Computed values

1. orthorhombic GdNiSi3 (Cmmm): PBE unit cell volume (20 atoms) 333.0 Å³, volume per atom 16.65 Å³
2. rhombohedral BaZrP2 (R-3m): r2SCAN conventional cell volume (hexagonal axes) 300.1 Å³, number of formula units Z 3
3. triclinic TlGaCl3F3 (P1): PET-MAD-S 1.6 (machine-learned potential) volume of the unit cell 150.0 Å³, number of formula units Z 1
4. cubic Ca3LaGaSb4 (P-43n): r2SCAN unit cell volume (72 atoms) 2261 Å³